First-principles data

With r2SCAN, we obtain for TaW₄Sb [I4/mmm] a unit cell volume of 464.2 Å³, a number of atoms in the cell of 24 and a volume per atom of 19.34 Å³.
With r2SCAN, we obtain for D022-TiGa₃ a unit cell volume of 123.5 Å³ and a number of atoms in the cell of 8.
With PBEsol, we obtain for dicesium trisulfide [Cmc2₁] a unit cell volume of 662.4 Å³ and a number of formula units Z of 4.
Calculations on Hf₂Fe₂₁C₆ [Fm3̄m] with PBE yield a unit cell volume of 1188 Å³ and a number of formula units Z of 4.